[r2SCAN+rVV10] Li3VO4 (P-43m): unit-cell volume (Z = 1) = 82.56 Å³
[r2SCAN+D3(BJ)] β-molybdenum digermanide (I4/mmm, no. 139): unit-cell volume = 88.82 Å³, number of atoms in the cell = 6
[rigid-ion Morse (force field)] Ti2GeO6 (C222, no. 21): unit-cell volume = 332.5 Å³, number of formula units Z = 2, volume per atom = 18.47 Å³
[r²SCAN] Al6Cu7Rh (R-3m, no. 166): unit-cell volume (hexagonal axes, 42 atoms) = 534.7 Å³, volume per atom = 12.73 Å³
[PBE+U] FeCu6O4 (P4_2/nmc, no. 137): unit-cell volume (Z = 2) = 272.4 Å³
[PET-OMAD-S (machine-learned potential)] Cu3Au-type PbPt3: unit-cell volume = 67.38 Å³, number of formula units Z = 1
[PBE] Al2Sc2YN5 (C2/m, no. 12): unit-cell volume = 221.1 Å³, number of atoms in the cell = 20
[PBEsol] Co4P4Se3S (R3): unit-cell volume (hexagonal axes) = 495.7 Å³, number of atoms in the cell = 36, volume per atom = 13.77 Å³
[r2SCAN+rVV10] SrLa4P5 (Immm): unit-cell volume = 559.0 Å³, number of formula units Z = 2
[r²SCAN] Pd6Ca2Ge (P-3m1, no. 164): unit-cell volume (9 atoms) = 161.1 Å³
[r²SCAN] TiZrCa2O6 (P2_1/c, no. 14): unit-cell volume = 240.4 Å³, number of formula units Z = 2
[r²SCAN] Ti7HfC (P3m1, no. 156): unit-cell volume (Z = 1) = 150.6 Å³